Calculated properties

When Sn2SiC (space group R3m) is calculated with r2SCAN meta-GGA, the cell volume (hexagonal axes, Z = 6) is 472.8 Å³.